Computed values

Task: estimate the DFT-r2SCAN result for triclinic distrontium divanadate [P-1].
Answer: elastic constant C11 165 GPa, elastic constant C12 42.3 GPa, elastic constant C13 50.5 GPa, elastic constant C22 141 GPa, elastic constant C23 42.5 GPa and elastic constant C33 127 GPa

Task: estimate the r2SCAN+rVV10 result for tetragonal gallium monoarsenide [P4_2/mnm] (at 300 K).
Answer: lattice thermal conductivity along the a axis within a single 100 nm grain 8.8 W/(m K), b-axis κ_ph within one 100 nm crystallite 8.8 W/(m K) and lattice thermal conductivity along the c axis within a single 100 nm grain 13 W/(m K)

Q: What does DFT-r2SCAN give for monoclinic NaSr2IO6 [P2_1/c]?
A: The first-order pressure coefficient of the electronic gap is 63.3 meV/GPa, the calculated slope of E_g versus the natural logarithm of volume is -5.02 eV, the calculated slope of the minimum direct gap vs. ln(V/V_0) is -4.76 eV and the inverse volume compressibility is 79.2 GPa.

Q: What does r2SCAN+rVV10 with HSE06 band edges give for the 2D heterostructure PtS2/ZrSeS (remark: this method failed a lab check: barrier for holes)?
A: The valence band offset ΔE_v (positive if lower in PtS2) is 0.654 eV.